Computed values

- YSc2In3Te6 (C2/m): SevenNet-0 (machine-learned potential) volume of the unit cell (Z = 2) 783.7 Å³, volume per atom 32.65 Å³
- LiMg2NTe (P4/mmm): optB88-vdW volume of the unit cell 82.24 Å³, number of atoms in the cell 5, volume per atom 16.45 Å³
- Na2HgSiSe4 (I-42m): PBEsol+D3(BJ) volume of the unit cell 428.6 Å³, number of formula units Z 2, volume per atom 26.78 Å³
- Ba2SrAg (P4mm): DFT-r2SCAN volume of the unit cell 185.5 Å³, number of formula units Z 1